Simulation summary

intermetallic Ti2PtNiAl2 (No. 187) was studied in DFT-PBEsol, where its unit-cell volume (6 atoms) equals 85.97 Å³.
Within vdW-DF-C09, intermetallic Mg2AgAu (No. 123) is found to have a unit-cell volume of 70.57 Å³ and a number of formula units Z of 1.
CuGa5Se8 (P-42m) was studied in DFT-r2SCAN, where its unit-cell volume equals 334.5 Å³ and its number of atoms in the cell equals 14.
Within DFT-r2SCAN, the magnesium tantalum sulfide MgTa2S4 (No. 44) is found to have a unit-cell volume of 256.4 Å³ and a number of formula units Z of 2.
Within DFT-PBEsol, Fe4Pt2Pd2GaSi2Ge (No. 107) is found to have a unit-cell volume of 316.8 Å³, a number of atoms in the cell of 24 and a volume per atom of 13.20 Å³.
Within DFT-r2SCAN, the cesium potassium iron oxide CsKFe2O4 (No. 4) is found to have a unit-cell volume of 272.6 Å³ and a number of formula units Z of 2.
Within r²SCAN+rVV10, the bismuth selenide Bi10Se3 (No. 166) is found to have a unit-cell volume (hexagonal axes) of 1281 Å³ and a number of formula units Z of 3.
the iridium platinum boride Ir2Pt7B (No. 160) was studied in DFT-r2SCAN, where its unit-cell volume (hexagonal axes) equals 427.8 Å³ and its number of formula units Z equals 3.
intermetallic AgAl2 (No. 140) was studied in DFT-r2SCAN, where its unit-cell volume (Z = 4) equals 208.2 Å³ and its volume per atom equals 17.35 Å³.
CuAgIn2S4 (I-4) was studied in DFT-r2SCAN, where its unit-cell volume equals 365.4 Å³ and its number of formula units Z equals 2.
Within PBE+D3(BJ), the vanadium tin selenide VSn2Se6 (No. 164) is found to have a unit-cell volume of 210.6 Å³ and a number of formula units Z of 1.
Within DFT (LDA), BiGaTeO6 (P312) is found to have a unit-cell volume of 112.6 Å³ and a number of formula units Z of 1.
Within DFT-PBEsol, Re4Fe2PtNi3 (P4mm) is found to have a unit-cell volume of 126.2 Å³ and a number of atoms in the cell of 10.
the copper gold oxide CuAuO2 (No. 166) was studied in AM05, where its unit-cell volume (hexagonal axes) equals 170.2 Å³, its number of atoms in the cell equals 12 and its volume per atom equals 14.19 Å³.
Within SevenNet-l3i5 (machine-learned potential), NaHZnP2O7 (No. 2) is found to have a unit-cell volume (Z = 2) of 271.5 Å³.
Within r²SCANh, the barium lutetium oxide Ba3Lu2O6 (No. 139) is found to have a unit-cell volume (22 atoms) of 394.7 Å³.
tetragonal CaTiO3 (I4/mcm) was studied in rigid-ion Morse (force field), where its unit-cell volume (Z = 4) equals 225.7 Å³.
Within r²SCAN+rVV10, ordered MgTe0.5Se0.5 (No. 59) is found to have a unit-cell volume (8 atoms) of 184.7 Å³.
the aluminum niobium boride AlNb2B6 (No. 191) was studied in DFT-HSE06, where its unit-cell volume (Z = 1) equals 79.61 Å³.
Within PET-OMAD-S+D3(BJ) (machine-learned potential), ordered Ga0.5Al0.5Se (No. 187) is found to have a unit-cell volume of 184.5 Å³ and a number of atoms in the cell of 8.
Within PET-OMAD-S (machine-learned potential), intermetallic Ag6AlSn3 (No. 8) is found to have a unit-cell volume of 389.5 Å³ and a number of formula units Z of 2.
Within DFT-r2SCAN, CsAuH3 (I4/mmm) is found to have a unit-cell volume (Z = 4) of 374.1 Å³.
Within DFT-HSE06, CsIF2 (P63/mmc) is found to have a unit-cell volume of 274.3 Å³ and a number of atoms in the cell of 8.
Within r²SCAN+U, Fe2O3 (diiron trioxide) (No. 12) is found to have a unit-cell volume (80 atoms) of 875.2 Å³ and a volume per atom of 10.94 Å³.